Simulation summary

## Al6BInN8 (P3m1, no. 156)
r²SCAN results
calculated lowest direct band-gap energy E_dir: 1.716 eV

## CuKMgS2 (P2/c, no. 13), [001]–[010] shear strain: +1.5%
DD-RSH-CAM results
calculated lowest direct band-gap energy E_dir: 4.951 eV

## Hg3SeTe3Zn (Pmm2, no. 25)
HSE06 results
calculated lowest direct band-gap energy E_dir: 0.305 eV

## BBe2H2KO3 (R32, no. 155)
SCAN results
calculated lowest direct band-gap energy E_dir: 5.561 eV